Computed values

r²SCAN predicts that a pair made of a Ge atom occupying a Zr lattice site and a C atom occupying an O lattice site in monoclinic ZrO<sub>2</sub> in P2<sub>1</sub>/c (remark: the host may rearrange around C_O–Ge_Zr(+6); C_O–Ge_Zr(+6) may not be converged) has a metastable charge-state transition level (6+/5+) referenced to the VBM of 2.10 eV. HSE gives a pair made of interstitial O and interstitial H in β-Si<sub>3</sub>N<sub>4</sub> (remark: the host may rearrange around H_i–O_i(-1)) a metastable charge-state transition level (0/1−) referenced to the VBM of 1.21 eV and a metastable charge-state transition level (0/1−) under the CBM of 4.56 eV. HSE gives Ga on Al's site next to a vacancy of O in alpha-Al2O3 in R-3c a metastable charge-state transition level (2+/1+) referenced to the VBM of 3.25 eV, a metastable charge-state transition level (2+/1+) under the CBM of 4.85 eV, a metastable charge-state transition level (1+/0) referenced to the VBM of 3.20 eV and a metastable charge-state transition level (1+/0) under the CBM of 4.90 eV. HSE predicts that a pair made of a Ge atom occupying a Ga lattice site and a C atom occupying an O lattice site in β-Ga<sub>2</sub>O<sub>3</sub> in C2/m has a metastable charge-state transition level (4+/3+) referenced to the VBM of 1.46 eV, a metastable charge-state transition level (4+/3+) under the CBM of 2.72 eV, a metastable charge-state transition level (3+/2+) referenced to the VBM of 2.22 eV, a metastable charge-state transition level (3+/2+) under the CBM of 1.96 eV, a metastable charge-state transition level (2+/1+) referenced to the VBM of 1.31 eV and a metastable charge-state transition level (2+/1+) under the CBM of 2.87 eV.